Computed values

ZnSn(BO3)2 [R-3] by DFT-r2SCAN -> vibrational free energy F_vib at T = 50 K 100 meV atom⁻¹, vibrational free energy F_vib at T = 100 K 99 meV atom⁻¹, vibrational free energy F_vib at T = 200 K 93 meV atom⁻¹, vibrational free energy F_vib at T = 298 K 81 meV atom⁻¹, vibrational free energy F_vib at T = 600 K 14 meV atom⁻¹, vibrational free energy F_vib at T = 1000 K -124 meV atom⁻¹
MnAlO3 [P-1, #2] by r2SCAN+U -> vibrational free energy F_vib at T = 50 K 81 meV atom⁻¹, vibrational free energy F_vib at T = 100 K 80 meV atom⁻¹, vibrational free energy F_vib at T = 200 K 75 meV atom⁻¹, vibrational free energy F_vib at T = 298 K 65 meV atom⁻¹, vibrational free energy F_vib at T = 600 K -1 meV atom⁻¹, vibrational free energy F_vib at T = 1000 K -143 meV atom⁻¹
Tb7MnI12 [R-3, #148] by r2SCAN+rVV10 -> vibrational free energy F_vib at T = 50 K 15 meV atom⁻¹, vibrational free energy F_vib at T = 100 K 6 meV atom⁻¹, vibrational free energy F_vib at T = 200 K -27 meV atom⁻¹, vibrational free energy F_vib at T = 298 K -71 meV atom⁻¹, vibrational free energy F_vib at T = 600 K -253 meV atom⁻¹, vibrational free energy F_vib at T = 1000 K -555 meV atom⁻¹
AgBi2F12 [P-1] by r2SCAN+rVV10 -> vibrational free energy F_vib at T = 50 K 47 meV atom⁻¹, vibrational free energy F_vib at T = 100 K 43 meV atom⁻¹, vibrational free energy F_vib at T = 200 K 27 meV atom⁻¹, vibrational free energy F_vib at T = 298 K 1 meV atom⁻¹, vibrational free energy F_vib at T = 600 K -117 meV atom⁻¹, vibrational free energy F_vib at T = 1000 K -330 meV atom⁻¹